Computed values

monoclinic TiGe₂ (space group P2₁/m) / DFT-r2SCAN / unit cell volume (6 atoms) 96.40 Å³
rhombohedral TiRu (space group R3̄m) / SevenNet-0 (machine-learned potential) / unit cell volume (hexagonal axes, 6 atoms) 93.59 Å³
InAl3Sb4 (space group R3m) / DFT-PBE / unit cell volume (hexagonal axes) 759.2 Å³ / number of atoms in the cell 24
hexagonal InAlO₂ (space group P6₃/mmc) / vdW-DF2 / volume of the unit cell 104.9 Å³ / number of formula units Z 2 / volume per atom 13.11 Å³